According to PBE0, calcium metatantalate [P-31m] has a conventional cell volume of 120.4 Å³ and a number of atoms in the cell of 9.
At the SevenNet-l3i5 (machine-learned potential) level, MgHfAg4 [Cmmm] shows a conventional cell volume of 224.7 Å³, a number of atoms in the cell of 12 and a volume per atom of 18.72 Å³.
At the PBEsol level, Sr3Si2As4 [C2/c] shows a volume of the unit cell (Z = 4) of 946.6 Å³.
According to LAK, TiSi2S6 [P-31m] has a conventional cell volume of 159.0 Å³, a number of formula units Z of 1 and a volume per atom of 17.67 Å³.
According to HSE06+D3, LiGaW2O8 [P2/c] has a unit cell volume (24 atoms) of 250.3 Å³.
According to r2SCAN+U, 2H-copper(I) chromite has a unit-cell volume (8 atoms) of 87.44 Å³ and a volume per atom of 10.93 Å³.
According to r2SCAN, Li2ZrTl [Fm-3m] has a cell volume V of 282.4 Å³ and a number of formula units Z of 4.
According to revPBE, Nb2Ge3C5 [R3m] has a conventional cell volume (hexagonal axes) of 408.1 Å³ and a number of formula units Z of 3.
According to rev-vdW-DF2, NbMoTe4 [Cm] has a unit cell volume of 308.5 Å³ and a number of formula units Z of 2.
At the HSE06 level, Tl2HgSnTe4 [I-42m] shows a cell volume V (Z = 2) of 542.4 Å³.
According to r2SCAN, Zr2WAu [P4/mmm] has a unit-cell volume of 77.24 Å³ and a number of formula units Z of 1.
At the r2SCAN level, TiWN3 [Imm2] shows a volume of the conventional unit cell of 108.9 Å³, a number of atoms in the cell of 10 and a volume per atom of 10.89 Å³.